compound & symmetry & functional & remark & result \\
\hline
ScMgMo & P4/nmm & r²SCAN & - & average volume per atom 20.3 A^3/atom \\
TlCrP2O7 & P2_1/c & r2SCAN+U & - & NN P–O separation 1.49 Å; NN Cr–O separation 1.94 Å; NN Tl–O separation 2.81 Å \\
Tl2Pb2NpO6 & C2/m & r²SCAN & - & m_h* (6° from a) 15 m₀ \\
Y3In3TiS8 & R-3m & r2SCAN+rVV10 & may be too low, without LO-TO splitting & high-frequency edge of the phonon DOS 331 1/cm \\
Ti4WCo3 & P4/mmm & r²SCAN & - & bulk elastic modulus 168 GPa \\
GaAl3N4 & Pm & HSE & - & average volume per atom 10.6 A^3/atom \\
Co2Rh4GaAl & P4/mmm & r²SCAN & - & magnetization 0.67 T; spin polarization ratio at the Fermi level -49 % \\
R-3m KErS2(0001) on Fm-3m CaF2(111) & - & r2SCAN+rVV10 with HSE06 band edges & 4f levels left out & VBM of KErS2 relative to CaF2 7.37 eV; CBM of KErS2 relative to CaF2 1.08 eV \\